Calculated properties

Cu2HgSiSe2Te2 (Aem2) was studied in PET-MAD-S 1.6 (machine-learned potential), where its cell volume equals 812.3 Å³ and its number of atoms in the cell equals 32.
Within PBEsol, Sc4In4AlGaN10 (Pm) is found to have a cell volume (20 atoms) of 225.2 Å³ and a volume per atom of 11.26 Å³.
Within r2SCAN, Zr6CoBi2 (No. 189) is found to have a cell volume of 198.5 Å³, a number of atoms in the cell of 9 and a volume per atom of 22.05 Å³.
Within r2SCAN, ScZnAl (No. 71) is found to have a cell volume of 212.8 Å³ and a number of formula units Z of 4.